Calculated properties

1. LiScSe2 (R-3m): hybrid DFT (HSE06) calculated E_gap 2.00 eV
2. Tl2CeU3O12 (R-3m): DFT (r2SCAN) formation energy relative to the convex hull 72 meV atom⁻¹, crystal binding energy relative to isolated atoms 6.16 eV per atom, density ρ 6.67 g/cm3, E_form (SOC) -2.921 eV per atom
3. CaAl6(SO4)4(OH)12 (R-3m): r2SCAN+rVV10 formation energy relative to the convex hull 0.0 meV atom⁻¹, crystal binding energy relative to isolated atoms 4.90 eV per atom, density ρ 2.85 g/cm3
4. GdURu2 (P4/mmm): DFT (r2SCAN) imaginary dielectric function ε2 (interband only) at 0.5 eV 97, imaginary dielectric function ε2 (interband only) at 0.75 eV 62, imaginary dielectric function ε2 (interband only) at 1 eV 45, imaginary dielectric function ε2 (interband only) at 1.25 eV 31, imaginary dielectric function ε2 (interband only) at 1.5 eV 28, imaginary dielectric function ε2 (interband only) at 2 eV 25
5. alpha-PbO2-type SnO2 (Pbcn), F on O's site: hybrid DFT (HSE06) E(+/0) - E_VBM 3.11 eV, E_CBM - E(+/0) 0.02 eV
6. InWN3 (Pmc21): DFT (PBEsol) lattice constant a 3.570 Å, length of lattice vector b 6.077 Å, lattice parameter c 5.680 Å, density ρ 9.182 g/cm3, average nearest-neighbour interatomic distance 1.943 Å, shortest N–neighbor distance in the first coordination shell 1.842 Å
7. Fr2RbZrOF5 (I4mm): DFT (r2SCAN) mean Bader atomic volume of francium 40.5 Å3, mean Bader atomic volume of rubidium 24.3 Å3, mean Bader atomic volume of zirconium 10.2 Å3, mean Bader atomic volume of oxygen 19.4 Å3, mean Bader atomic volume of fluorine 16.7 Å3
8. Tl2NiF4 (I4/mmm): r2SCAN+U V/N 16.5 Å^3/atom
9. Zr2Mn3Ge (R-3m): DFT (r2SCAN) max. atomic moment 3.29 μ_B, spontaneous magnetization 0.20 T, magnitude of the spin polarization at the Fermi level 18 %, magnetic energy difference ΔE = E_other − EFM (lowest-energy other order) -58 meV per magnetic atom
10. Sr3PuO6 (R-3): r2SCAN shifted to the HSE06 gap RI at 589 nm (polarization ⊥ c) 1.96, index of refraction along c at a wavelength of 589 nm 1.92
11. CuGaCOCl4 (P-1): r2SCAN+rVV10 11 component of the elastic stiffness tensor in Voigt notation 42.4 GPa, 12 component of the elastic stiffness tensor in Voigt notation 5.2 GPa, 13 component of the elastic stiffness tensor in Voigt notation 3.9 GPa, 22 component of the elastic stiffness tensor in Voigt notation 21.8 GPa, 23 component of the elastic stiffness tensor in Voigt notation 7.1 GPa, 33 component of the elastic stiffness tensor in Voigt notation 22.6 GPa
12. CdBe2Se3 (Fdd2), V_Cd, defect formation energy minimized over growth conditions: r2SCAN with HSE06 band edges (remark: further charges may be stable) defect formation energy of the +2 charge state for EF at the valence band edge 1.24 eV, defect formation energy of the 0 charge state for EF at the valence band edge 1.84 eV, defect formation energy of the -1 charge state for EF at the valence band edge 2.37 eV, defect formation energy of the -2 charge state for EF at the valence band edge 3.59 eV